DFT results

DFT-r2SCAN run on VMo₂Cr₃ (space group Cmmm) finished: mean V Bader volume = 11.1 Å³, mean Mo Bader volume = 16.3 Å³, mean Cr Bader volume = 12.2 Å³
BEEF-vdW run on HfPt2S4Se2 (space group P-3m1) (remark: doubtful: it relaxed to a cell whose proportions differ from the given one's by over 8%) finished: lowest optical phonon frequency at Γ (imaginary shown as negative) = 10.42 1/cm
r2SCAN+SOC run on Hf₃Ge₂ (space group P4/mbm), Sb_{Hf} (4-fold site), 1 of 18 replaced finished: electronic DOS in a window of about ±0.4 eV centered on the Fermi energy = 0.510 states/eV per atom
PET-OMAD-S+D3(BJ) (machine-learned potential) run on HfZrPt₂AlBi (space group I-4), -2% uniaxial strain parallel to [001] finished: atomic volume = 20.1 A^3/atom